Simulation summary

With r2SCAN+rVV10, we obtain for MnUO4 in Imma a unit-cell volume of 300.5 Å³ and a number of formula units Z of 4.